Computed values

compound & space group & functional & magnetic moment [μB/atom] \\
\hline
hexagonal Ta$_5$B$_3$C & P6$_3$/mcm & DFT-r2SCAN & 0.00 \\